compound, symmetry, functional, result
SrCo6S8, "R-3, #148", r²SCAN, energy above hull 141 meV/atom; cohesive energy 4.23 eV/atom; states at Fermi level 0.52 per eV per atom; unenhanced Sommerfeld coefficient 18.3 mJ/(mol K²); density 4.76 g/cm³
LiTaH4, P4/mmm, r²SCAN, energy above hull 0.0 meV/atom; cohesive energy 3.42 eV/atom; states at Fermi level 0.06 per eV per atom; unenhanced Sommerfeld coefficient 0.78 mJ/(mol K²); density 7.11 g/cm³; formation energy with spin-orbit coupling -0.276 eV/atom
Co3Ni2, P4/mmm, r²SCAN, energy above hull 20 meV/atom; cohesive energy 4.70 eV/atom; states at Fermi level 0.68 per eV per atom; unenhanced Sommerfeld coefficient 7.95 mJ/(mol K²); density 9.16 g/cm³
Li4Sr2CaAs4, "Immm, #71", r²SCAN, energy above hull 5 meV/atom; cohesive energy 3.25 eV/atom; states at Fermi level 0.019 per eV per atom; unenhanced Sommerfeld coefficient 0.4 mJ/(mol K²); density 3.96 g/cm³
Sr2Y2Ge2O, I4/mmm, r²SCAN, energy above hull 0.0 meV/atom; cohesive energy 4.77 eV/atom; states at Fermi level 0.09 per eV per atom; unenhanced Sommerfeld coefficient 1.40 mJ/(mol K²); density 4.79 g/cm³
Au4GaSb, "P-1, #2", r²SCAN, energy above hull 81 meV/atom; cohesive energy 3.19 eV/atom; states at Fermi level 0.35 per eV per atom; unenhanced Sommerfeld coefficient 4.92 mJ/(mol K²); density 13.67 g/cm³; formation energy with spin-orbit coupling -0.009 eV/atom
La8Rh5Ir, "I-4, #82", r²SCAN, energy above hull 5 meV/atom; cohesive energy 5.44 eV/atom; states at Fermi level 0.71 per eV per atom; unenhanced Sommerfeld coefficient 23.5 mJ/(mol K²); density 8.30 g/cm³; formation energy with spin-orbit coupling -0.733 eV/atom
Mo2OsB2, "Pnnm, #58", r²SCAN, energy above hull 50 meV/atom; cohesive energy 6.72 eV/atom; states at Fermi level 0.56 per eV per atom; unenhanced Sommerfeld coefficient 6.65 mJ/(mol K²); density 12.09 g/cm³; formation energy with spin-orbit coupling -0.366 eV/atom
Ag2BiCuF8, "P-1, #2", r²SCAN, energy above hull 59 meV/atom; cohesive energy 3.39 eV/atom; states at Fermi level 0.40 per eV per atom; unenhanced Sommerfeld coefficient 11.3 mJ/(mol K²); density 6.30 g/cm³; formation energy with spin-orbit coupling -1.762 eV/atom
AgCuS6, "C2/m, #12", r²SCAN+rVV10, energy above hull 98 meV/atom; cohesive energy 3.24 eV/atom; states at Fermi level 0.36 per eV per atom; unenhanced Sommerfeld coefficient 6.72 mJ/(mol K²); density 3.61 g/cm³
CaRh2B2, "Fddd, #70", r²SCAN, energy above hull 0.0 meV/atom; cohesive energy 5.77 eV/atom; states at Fermi level 0.16 per eV per atom; unenhanced Sommerfeld coefficient 1.90 mJ/(mol K²); density 6.19 g/cm³
Ba6PdAu2, "Pnnm, #58", r²SCAN, energy above hull 0.0 meV/atom; cohesive energy 3.11 eV/atom; states at Fermi level 0.63 per eV per atom; unenhanced Sommerfeld coefficient 13.41 mJ/(mol K²); density 5.09 g/cm³; formation energy with spin-orbit coupling -0.527 eV/atom
LaNi12, I4/mmm, r²SCAN, energy above hull 59 meV/atom; cohesive energy 4.65 eV/atom; states at Fermi level 1.13 per eV per atom; unenhanced Sommerfeld coefficient 34.4 mJ/(mol K²); density 8.80 g/cm³
Sr2PtAuN, P4/mmm, r²SCAN, energy above hull 33 meV/atom; cohesive energy 4.29 eV/atom; states at Fermi level 0.37 per eV per atom; unenhanced Sommerfeld coefficient 4.30 mJ/(mol K²); density 8.67 g/cm³; formation energy with spin-orbit coupling -0.779 eV/atom
Sn4AsSe7, "Cm, #8", r²SCAN+rVV10, energy above hull 62 meV/atom; cohesive energy 3.34 eV/atom; states at Fermi level 0.33 per eV per atom; unenhanced Sommerfeld coefficient 9.4 mJ/(mol K²); density 5.84 g/cm³; formation energy with spin-orbit coupling -0.344 eV/atom
Y6Fe, Pnma, r²SCAN, energy above hull 119 meV/atom; cohesive energy 4.08 eV/atom; states at Fermi level 0.77 per eV per atom; unenhanced Sommerfeld coefficient 12.74 mJ/(mol K²); density 4.57 g/cm³